Task: estimate the r²SCAN with HSE06 band edges result for Mg substituting for In in AlInCu2Se4 (I-42m).
Answer: ε(0/−) − Ev 0.08 eV and Ec − ε(0/−) 1.10 eV

Task: estimate the hybrid DFT (HSE06) result for orthorhombic WP2.
Answer: density of states N(E) averaged over approximately EF ± 0.2 eV 0.120 states/eV per atom

Task: estimate the r²SCAN+rVV10 result for PuBeCsSe3 (P2_1/m).
Answer: NN Be–Se separation 2.18 Å, NN Pu–Se separation 2.88 Å and NN Cs–Se separation 3.59 Å

Q: What does r²SCAN + SOC give for C12H15ClN4O3 (P-1)?
A: The valence-band spin splitting is 0.00 meV, the coefficient α of the SOC-induced valence-band spin splitting is 0.00 eV Å, the CB spin splitting is 0.00 meV and the linear spin-splitting coefficient of the conduction band is 0.00 eV Å.